Calculated properties

formula & space group & functional & result \\
\hline
NbTaLi₂S₆ & R3 & PET-OMat-S (machine-learned potential) & unit cell volume (hexagonal axes) 591.5 Å³; number of formula units Z 3 \\
Mg2ZnAs2 & P3m1 & DFT (r2SCAN) & unit cell volume (Z = 1) 100.1 Å³ \\
Rb₃AcB₂O₆ & P3̄m1 & DFT (r2SCAN) & unit cell volume (Z = 1) 213.0 Å³; volume per atom 17.75 Å³ \\
Co₃NiPt₂ & C2/m & PET-OMat-S (machine-learned potential) & unit cell volume (Z = 2) 152.2 Å³ \\
WSr₂CO₆ & P1̄ & vdW-DF3-opt1 & unit cell volume (Z = 1) 120.2 Å³; volume per atom 12.02 Å³ \\
Hg₃AsS₄Br & P6₃mc & DFT (PBEsol) & unit cell volume (Z = 2) 445.3 Å³ \\
TaScC & P3̄m1 & DFT (r2SCAN) & unit cell volume (6 atoms) 92.28 Å³ \\
ZnSnN2 & Pca21 & PET-MAD-S 1.6 (machine-learned potential) & unit cell volume 217.4 Å³; number of formula units Z 4 \\
Si₇Ge & P4̄3m & DFT (PBE) & unit cell volume 167.1 Å³; number of formula units Z 1 \\
LaLuNb2O8 & C2 & SevenNet-l3i5 (machine-learned potential) & unit cell volume (Z = 2) 317.3 Å³ \\
Hg₂Li₁₀S₇ & Fmm2 & DFT (LDA) & unit cell volume 1261 Å³; number of atoms in the cell 76 \\
HgCdS₂ & Pmc2₁ & Stillinger-Weber (force field) & unit cell volume (8 atoms) 199.9 Å³; volume per atom 24.98 Å³ \\